Simulation summary

According to DFT-PBE, trigonal Mo<sub>2</sub>NbCN<sub>2</sub> (P3m1) has a cell volume V (Z = 1) of 63.93 Å³ and a volume per atom of 10.66 Å³.
According to DFT (r2SCAN), rhombohedral Pd<sub>23</sub>SnSb<sub>12</sub>Te<sub>12</sub> (R3) has a unit cell volume (hexagonal axes) of 3112 Å³ and a number of atoms in the cell of 144.
At the HSE03 level, Sc3Pd2Au (P4/mmm) shows a volume of the unit cell of 111.2 Å³ and a number of formula units Z of 1.
At the DFT-PBE level, anatase-type zirconium oxide shows a unit cell volume (Z = 4) of 174.9 Å³.
At the DFT (r2SCAN) level, tetragonal Sc<sub>4</sub>In<sub>2</sub>O (I4/mmm) shows a cell volume V of 286.5 Å³ and a number of atoms in the cell of 14.
According to DFT-PBE, zinc-blende hafnium monocarbide (F-43m) has a volume of the unit cell of 128.1 Å³ and a number of atoms in the cell of 8.
At the DFT (r2SCAN) level, Ca3Ga2 (Immm) shows a cell volume of 271.0 Å³ and a number of formula units Z of 2.
According to DFT (r2SCAN), monoclinic Mg<sub>2</sub>SnPbS<sub>2</sub>Se<sub>2</sub> (Cm) has a unit cell volume (Z = 2) of 370.7 Å³.
At the DFT-PBEsol level, rhombohedral InAl<sub>3</sub>P<sub>4</sub> (R3m) shows a unit cell volume (hexagonal axes) of 518.8 Å³ and a number of formula units Z of 3.
At the DFT (r2SCAN) level, Ti5Ge (P-62m) shows a unit cell volume (Z = 1) of 98.95 Å³.
At the PBEsol+D3(BJ) level, Sr2SeI2 (R-3m) shows a volume of the unit cell (hexagonal axes, 15 atoms) of 530.1 Å³ and a volume per atom of 35.34 Å³.
At the MACE-MPA-0 (machine-learned potential) level, AuCu3O2 (P2) shows a unit cell volume (12 atoms) of 170.9 Å³ and a volume per atom of 14.24 Å³.